First-principles data

r2SCAN+rVV10 with HSE06 band edges gives a film of Tl (0001) on Ga2O3 (100) (β-gallia structure) an electron barrier of 0.239 eV. r2SCAN+rVV10 with HSE06 band edges gives the cubic TiRe (110)/tetragonal CdZnTe2 (100) [zincblende (110)] interface (remark: this method failed a lab check: a barrier's change between two metals on one substrate) an electron barrier of 0.30 eV and a hole barrier of 1.23 eV. r2SCAN+rVV10 with HSE06 band edges predicts that the cubic ZrMo2 (110)/TiO2 (100) [P4_2/mnm] interface (remark: this method failed a lab check: a barrier's change between two metals on one substrate) has an electron barrier of 0.44 eV and a hole barrier of 2.94 eV. r2SCAN+rVV10 with HSE06 band edges gives the hexagonal NbSi2 (0001)/tetragonal BaSrTi2O6 (110) [perovskite (100)] interface (remark: this method failed a lab check: a barrier's change between two metals on one substrate) an electron barrier of 0.47 eV and a hole barrier of 2.84 eV.